Calculated properties

Formula & Space group & Theory & γ_surf [J/m2] \\
\hline
ScHf8TiN12(0 0 1) & P-1 & r²SCAN & 1.5 \\
ordered MgTe0.75Se0.25(2 0 1) & P-4m2 & r²SCAN & 0.5 \\